| Formula | Symmetry | Method | Result |
|---|---|---|---|
| InRhTiO5 | P1 | r2SCAN | unit-cell volume (16 atoms) 176.2 Å³ |
| trigonal Al1 Ga1 N2 | P3m1, no. 156 | PET-OMat-S (machine-learned potential) | unit-cell volume 134.2 Å³; number of formula units Z 3 |
| tetragonal ordered Hg0.5Zn0.5Se | I-42d, no. 122 | HSE06 | cell volume V 417.1 Å³; number of atoms in the cell 16 |
| trigonal Cd2 Mg2 S1 Se3 | P3m1, no. 156 | rMS-RPBEl | cell volume 220.4 Å³; number of atoms in the cell 8; volume per atom 27.54 Å³ |
| tetragonal Al1 Cu1 Mo2 | I4/mmm, no. 139 | BLYP | cell volume 122.6 Å³; number of atoms in the cell 8 |
| tetragonal Sc1 Y2 Zn1 | P4mm, no. 99 | r2SCAN+SOC | conventional cell volume (4 atoms) 103.9 Å³ |
| hexagonal Hg1 Pt4 Te3 | P6_3/mmc, no. 194 | r2SCAN | cell volume V 387.7 Å³; number of formula units Z 2 |
| tetragonal Br2 Cd1 Cl1 Tl1 | P4/mmm, no. 123 | r2SCAN+rVV10 | volume of the conventional unit cell 151.1 Å³; number of formula units Z 1; volume per atom 30.21 Å³ |
| infinite-layer CaFeO2 | P4/mmm, no. 123 | r2SCAN | volume of the conventional unit cell (4 atoms) 47.37 Å³ |
| CsCl-type YAl | - | HSE06 | unit-cell volume (2 atoms) 46.37 Å³ |
| monoclinic Cd1 Se1 Te4 Zn4 | Cm, no. 8 | SevenNet-l3i5 (machine-learned potential) | unit cell volume (20 atoms) 592.6 Å³; volume per atom 29.63 Å³ |
| rhombohedral Ag1 Cd4 In2 Ir1 | R3m, no. 160 | PBEsol | volume of the unit cell (hexagonal axes, 24 atoms) 456.2 Å³; volume per atom 19.01 Å³ |
| orthorhombic Fe5 Pt1 | Cmmm, no. 65 | PET-OMat-S (machine-learned potential) | cell volume V 151.0 Å³; number of formula units Z 2 |
| hexagonal C1 Pt1 V2 | P6_3/mmc, no. 194 | r2SCAN | cell volume 93.68 Å³; number of formula units Z 2 |
| trigonal C3 Mo1 Si1 Ti1 | P3m1, no. 156 | vdW-DF2 | volume of the unit cell 77.03 Å³; number of atoms in the cell 6 |
| trigonal Cu1 Ni1 Sb2 | P-3m1, no. 164 | PBEsol | unit cell volume (Z = 1) 71.54 Å³; volume per atom 17.88 Å³ |